{"compound": "ordered GaSb0.5P0.5", "space_group": "I-42d", "system": "magnesium dopant on a gallium site", "method": "HSE06 hybrid DFT", "charge-state transition level (−1/0) referenced to the VBM [eV]": 0.03, "charge-state transition level (−1/0) under the CBM [eV]": 1.57}
{"compound": "Ag2HgSnTe3S", "space_group": "Cm", "system": "La on Hg's site", "method": "r2SCAN+rVV10 with HSE06 band edges", "charge-state transition level (0/+1) referenced to the VBM [eV]": 0.55, "charge-state transition level (0/+1) under the CBM [eV]": 0.01}